Computed values

Formula, Space group, Functional, Result, lab value
La4Ga4O4Se3S5, Pm, DFT-r2SCAN, D_calc 5.574 g/cm^3; average nearest-neighbour interatomic distance 2.177 Å; a-axis lattice constant 5.896 Å; b lattice parameter 5.618 Å; c 11.65 Å; β (conventional cell) 90.27 degrees, -
Fe6Ge5, C2/m, r2SCAN+rVV10, D_calc 8.10 g/cm^3; decomposition energy (negative if stable) 88 meV atom⁻¹; cohesive energy Ec 4.51 eV/atom; density of states at the Fermi level 0.39 per eV per atom, -
ZrVC, #122, DFT-r2SCAN, D_calc 6.107 g/cm^3; average nearest-neighbour interatomic distance 2.098 Å; a-axis lattice constant 7.291 Å; c 6.309 Å; average distance from the Zr site to its 3 nearest neighbors 2.252 Å, -
Al5O7(OH), P63mc, DFT-r2SCAN, D_calc 3.71 g/cm^3; decomposition energy (negative if stable) 6 meV atom⁻¹; cohesive energy Ec 6.14 eV/atom, "density = 3720 kg/m³ (tohdite, 298 K)"